DFT results

IrSF [P3m1]; HSE06; calculated energy gap: 2.23 eV
Ba2MnNbO6 [I4/mmm]; r²SCAN+U; electric field gradient (EFG) Vzz at barium nuclei: 1.19 ×10²¹ V/m²; EFG asymmetry parameter η at the Ba site: 0.00; size of the Ba NMR quadrupolar coupling CQ: 6.78 MHz; maximum barium nuclear quadrupole resonance (NQR) frequency: 3.39 MHz; electric field gradient (EFG) Vzz at manganese nuclei: -1.80 ×10²¹ V/m²; EFG asymmetry parameter η at the Mn site: 0.01
cubic Y2O3, pair made of a nitrogen atom occupying an oxygen lattice site and a fluorine atom occupying an oxygen lattice site; HSE06 (remark: shallow levels aren't counted); lowest stable charge state q_min: -2 e
Zr2Zn3Ga [Pmm2]; HSE12s; electronic DOS in a window of about ±0.2 eV centered on the Fermi energy: 0.370 states/eV per atom
ReFeP, (010) film, about 8 Å thick; PBEsol; magnetic moment: 0.27 Bohr magnetons per atom
In7P2As3Sb2 [R3m], -2.25% [1-100] uniaxial strain, lateral dimensions fixed; PBE0+SOC; calculated energy gap: 0.26 eV
RuCuAl2 [P63mc]; PBEsol; ρ(300 K): 24.3 μΩ-cm
Sc4Ni3Ir [Im-3m], (110) surface; r²SCAN (remark: on the ScNi side of (110), next to Ni and Sc); r2SCAN energy of CH4 fragments coadsorbed on neighboring sites: -0.75 eV
Sr2ZnAs [Amm2]; r²SCAN+rVV10; C44: 23.7 GPa; C55: 29.4 GPa; C66: 41.1 GPa
Sc2MoMn3 [C2/m]; r²SCAN; size of the Mo NMR quadrupolar coupling CQ: 2.97 MHz; maximum molybdenum nuclear quadrupole resonance (NQR) frequency: 0.832 MHz
Ca2Ir3ZnGe4 [P-4m2]; r²SCAN; 3d-projected local density of states at the Fermi level per eV per calcium atom: 0.40; 5d-projected local density of states at the Fermi level per eV per iridium atom: 0.67; 3d-projected local density of states at the Fermi level per eV per zinc atom: 0.019; 4s-projected local density of states at the Fermi level per eV per germanium atom: 0.034; 4p-projected local density of states at the Fermi level per eV per germanium atom: 0.45
Rb4Te3Se [Pm], (001)-plane biaxial strain: +1.5%; HSE06; unit cell dimension a: 6.057 angstrom; unit-cell edge length b: 4.896 angstrom; lattice parameter c: 10.94 angstrom; D_calc: 4.115 g/cm3; avg. NN distance rNN: 3.169 angstrom; shortest Rb–X distance (X in the first shell): 3.500 angstrom
Rb2TeI6 [Fm-3m], at the r2SCAN+rVV10 geometry; DD-r²SCANH with spin-orbit coupling; calculated minimum direct energy gap: 2.27 eV
GeAsP [C2]; r²SCAN+rVV10 and r²SCAN; electron Fröhlich coupling constant: 0.119; stabilisation energy of the electron polaron: 3.7 meV; polaron mass for electrons: 0.44 m_e; mean longitudinal optical phonon energy: 31 meV
VCrRuGe [F-43m]; r²SCAN; ΔEf: -0.26 eV atom⁻¹
M'-LuTaO4; r²SCAN; ΔEf: -3.53 eV atom⁻¹